Computed values

RhRu3La2Si4 (P-4m2)
functional: DFT-r2SCAN
unscreened plasma energy ħω_pl: 3.9 eV
square root of the mean-square Fermi velocity: 0.49 ×10⁶ m/s
N(EF) for both spins: 0.42 per eV per atom
λep: 0.29
λtr: 0.31
energy below which phonons contribute 50% of the transport coupling constant λtr: 16 meV

ThGaInBr6 (P-31c)
functional: r2SCAN+rVV10
calculated smallest valence-to-conduction band separation at the same k-point: 2.92 eV
calculated band-gap energy (incl. SOC): 2.80 eV